Calculated properties

Compound	Space group	Case	Method	Phonon frequency below which 50% of the heat is carried [1/cm]	Phonon frequency below which 90% of the heat is carried [1/cm]
Er2SiO4S	Cmce	at 600 K	r2SCAN meta-GGA	53	268
K6MnS4	P63mc	at 300 K	r2SCAN+rVV10	36	104
Se5SnSr4	I4, No. 79	600 K	r2SCAN+rVV10	38	119
ordered Ga0.5Al0.5P	R3m, No. 160	600 K	r2SCAN meta-GGA	70	166
La2MnO6	C2/c, No. 15	300 K	r2SCAN+U	57	258
ordered BeSe0.5S0.5	I-42d, No. 122	300 K	r2SCAN meta-GGA	68	154
F6TiZn	R-3, No. 148	300 K	r2SCAN meta-GGA	65	264
La2Zr2O7	C2/m	at 600 K	r2SCAN meta-GGA	47	253
MnIn2TiO6	R3	at 300 K	r2SCAN+U	60	131
Cl3Sc	R-3, No. 148	600 K	r2SCAN+rVV10	47	130
LaSb3O9	Cmcm	at 300 K	r2SCAN meta-GGA	67	194
CuAl2-type FeSn2	-	600 K	r2SCAN meta-GGA	51	137
BaO6SiTe	P-31c, No. 163	600 K	r2SCAN meta-GGA	80	249
CdGeN2	Pna21, No. 33	300 K	r2SCAN meta-GGA	48	93
rucklidgeite (Bi2PbTe4)	R-3m, No. 166	300 K	r2SCAN+rVV10	25	80
As2Pt	Pa-3, No. 205	300 K	r2SCAN meta-GGA	65	126
AgMnO2	C2/m	at 300 K	r2SCAN+U	86	240
Ba3AlAs3	Cmce	at 600 K	r2SCAN+rVV10	26	74
AgGaSe4Si	I-4, No. 82	600 K	r2SCAN+rVV10	25	77
beta-Mg3As2	P-3m1	at 300 K	r2SCAN meta-GGA	65	155
S3ScY	Pnma, No. 62	600 K	r2SCAN meta-GGA	71	223
KNaO6V2	C2/c, No. 15	300 K	r2SCAN meta-GGA	69	760
GeHfNi	F-43m, No. 216	600 K	r2SCAN meta-GGA	62	117
SrCaFe(PO4)2	P-1	at 600 K	r2SCAN+U	53	201